Computed values

orthorhombic As₂NiSr₃ (space group Pnma) by r2SCAN+rVV10 → unit cell volume (24 atoms) 633.1 Å³